| Compound | Space group | Theory | Remark | Result |
|---|---|---|---|---|
| trigonal Al2 N3 Sc1 | P-3m1, No. 164 | PET-MAD-S 1.6 (machine-learned potential) | - | volume of the unit cell (Z = 1) 55.44 Å³ |
| monoclinic Ba3 O14 Si4 V2 | C2, No. 5 | PBE+U | - | volume of the unit cell 639.9 Å³; number of atoms in the cell 46; volume per atom 13.91 Å³ |
| tetragonal Ca1 Cu2 Se4 Si1 | I-42m, No. 121 | r²SCAN | - | volume of the unit cell 369.4 Å³; number of formula units Z 2 |
| trigonal Ag1 S2 Sc1 | P3m1, No. 156 | r²SCAN | - | volume of the unit cell (Z = 4) 342.2 Å³; volume per atom 21.39 Å³ |
| triclinic Nb1 S5 Y2 | P1, No. 1 | r2SCAN+rVV10 | - | volume of the unit cell 1430 Å³; number of atoms in the cell 72 |
| tetragonal Al5 Cu4 Mn1 | P4/mmm, No. 123 | GGA-PBEsol | - | volume of the unit cell 127.4 Å³; number of formula units Z 1 |
| hexagonal ordered Si0.5Ge0.5 | P63/mmc, No. 194 | r²SCAN | - | volume of the unit cell (4 atoms) 71.14 Å³; volume per atom 17.79 Å³ |
| tetragonal Cl1 Fe1 La1 Nb2 O7 | P4/mmm, No. 123 | r²SCAN | - | volume of the unit cell 178.1 Å³; number of atoms in the cell 12; volume per atom 14.84 Å³ |
| tetragonal O5 P1 Ru2 | I41/amd, No. 141 | GGA-PBEsol | - | volume of the unit cell 360.0 Å³; number of formula units Z 4 |
| tetragonal Ca1 Cu2 Sb2 Sr3 | P-4m2, No. 115 | HSE | - | volume of the unit cell 234.7 Å³; number of atoms in the cell 8 |
| BaSrCaSiCl2 | Imm2 | r2SCAN+SOC | - | volume of the unit cell 386.5 Å³; number of atoms in the cell 12; volume per atom 32.21 Å³ |
| monoclinic Br6 Cs2 In1 Tl1 | P21/c, No. 14 | r2SCAN+rVV10 | - | volume of the unit cell 753.0 Å³; number of atoms in the cell 20; volume per atom 37.65 Å³ |
| PbAt2 | P63mc | rVV10 | - | volume of the unit cell 271.4 Å³; number of formula units Z 2 |
| layered perovskite distrontium iridium tetroxide | - | r²SCAN | - | volume of the unit cell (Z = 8) 777.3 Å³; volume per atom 13.88 Å³ |
| Y2WO6 | Cm | r²SCAN | - | volume of the unit cell 213.5 Å³; number of formula units Z 2; volume per atom 11.86 Å³ |
| tetragonal C1 Nb1 W1 | P4/nmm, No. 129 | SevenNet-0 (machine-learned potential) | - | volume of the unit cell (Z = 2) 78.39 Å³ |
| cubic Mn4 Nb1 Ti1 | F-43m, No. 216 | r²SCAN | doubtful | volume of the unit cell (24 atoms) 322.1 Å³; volume per atom 13.42 Å³ |
| tetragonal niobium monophosphide | I41md, No. 109 | PET-OMat-S+D3(BJ) (machine-learned potential) | - | volume of the unit cell 124.9 Å³; number of formula units Z 4 |
| tetragonal As4 Hg2 Si1 Sn1 | I-4, No. 82 | r2SCAN+rVV10 | - | volume of the unit cell 414.1 Å³; number of atoms in the cell 16 |
| InGaSbAs | P3m1 | PET-MAD-S 1.6 (machine-learned potential) | - | volume of the unit cell 229.4 Å³; number of atoms in the cell 8 |
| LiH | Fm-3m | DFT-LDA | - | volume of the unit cell 59.81 Å³; number of atoms in the cell 8; volume per atom 7.476 Å³ |
| orthorhombic Ag6 Co1 Cu5 | Immm, No. 71 | r²SCAN | - | volume of the unit cell 347.4 Å³; number of atoms in the cell 24; volume per atom 14.48 Å³ |
| WS2 | P31m | r2SCAN+D4 | - | volume of the unit cell 167.9 Å³; number of atoms in the cell 9 |
| hexagonal lanthanum aluminum germanide | P-6m2, No. 187 | GGA-PBEsol | - | volume of the unit cell 68.44 Å³; number of atoms in the cell 3 |